With DFT (r2SCAN), we obtain for Co<sub>3</sub>FeP<sub>4</sub> in Pm an electrons per atom (filled shells, Fe 3d) of 7.1, a band centre from the Fermi level (filled shells, Fe 3d) of -2.42 eV, an electrons per atom (filled shells, Co 3d) of 8.0, a band centre from the Fermi level (filled shells, Co 3d) of -2.75 eV, an electrons per atom (filled shells, P 3p) of 3.5 and a band centre from the Fermi level (filled shells, P 3p) of -5.52 eV.
With r²SCAN+rVV10, we obtain for EuSe<sub>3</sub>Sr<sub>2</sub> in P-3m1 an electrons per atom (filled shells, Eu 5d) of 1.4, an electrons per atom (filled shells, Eu 4f) of 6.9, a band centre from the Fermi level (filled shells, Eu 4f) of -0.17 eV, an electrons per atom (filled shells, Se 4p) of 5.1 and a band centre from the Fermi level (filled shells, Se 4p) of -3.56 eV.